Simulation summary

fcc ruthenium metal | PBE | unit cell volume 55.32 Å³ | number of atoms in the cell 4
monoclinic Pm<sub>2</sub>Cl<sub>3</sub> (C2/m) | r2SCAN+rVV10 | unit cell volume (20 atoms) 555.0 Å³ | volume per atom 27.75 Å³
double perovskite strontium copper tellurate | MACE-MPA-0 (machine-learned potential) | unit cell volume 262.5 Å³ | number of formula units Z 2
Cu5HF4 (R-3m) | r2SCAN | unit cell volume (hexagonal axes) 298.1 Å³ | number of atoms in the cell 30
NaTlBr2Cl2 (Cm) | HSE06+D3 | unit cell volume 349.2 Å³ | number of formula units Z 2
orthorhombic CuBaAs<sub>2</sub> (Fmm2) | r2SCAN | unit cell volume 779.5 Å³ | number of atoms in the cell 32
CuAu-ordered GaP<sub>0.5</sub>As<sub>0.5</sub> (P-4m2) | r2SCAN+D4 | unit cell volume (4 atoms) 84.90 Å³
AgSnAsSe3 (P21/m) | r2SCAN+rVV10 | unit cell volume 288.7 Å³ | number of atoms in the cell 12